Computed values

CBTS (P3₁21); DFT-HSE06; total spin moment 0.00 μB per formula unit
CuRh(SO₄)₂ (C2/m); DFT-r2SCAN; magnetic moment per formula unit 0.00 μB
FeCo₂Pd (P4/mmm); DFT-PBE; net magnetic moment per formula unit 6.48 μB
Sc₃Mn₂Pd (P4/mmm); DFT-r2SCAN (remark: another spin order may be lower); total magnetic moment 6.49 μB per formula unit
ScMnSnN (P6̄m2); DFT-r2SCAN (remark: another spin order may be lower); magnetic moment 4.06 μB/formula unit
Ba₂₄Zr₃RuO₃₁S (Cm); DFT-r2SCAN (remark: the magnetic order is undecided); magnetic moment 2.00 μB/formula unit
Heusler Pd₂HfGa; AM05; net magnetic moment per formula unit 0.00 μB
FeCo₂Pt₃Ni₂ (P4mm); RPBE (remark: another spin order may be lower); total magnetic moment 8.96 μB/formula unit